{"compound": "Ta3InB2", "space_group": "P63/mmc", "method": "DFT (r2SCAN)", "CIELAB lightness L*": 75, "CIE a*": 3, "b*": 3, "C* (CIELAB color)": 4}